## KCeUS4 in Imma
r²SCAN+rVV10 results
energy above the convex hull: 109 meV per atom
E_coh per atom: 5.29 eV atom⁻¹
crystallographic density Dx: 4.18 g/cm³
formation enthalpy with spin-orbit coupling: -1.904 eV atom⁻¹